{"compound": "ordered K₁.₅Na₀.₅HfSe₃", "space_group": "#12", "method": "r2SCAN+rVV10 shifted to the HSE06 gap", "refractive index extrapolated to infinite wavelength": 2.42, "optical permittivity ε_opt": 5.85, "refractive index n (λ = 589 nm)": 2.65, "optical birefringence (λ → ∞)": 0.150, "birefringence at 589 nm": 0.250, "Abbe value": 6.7}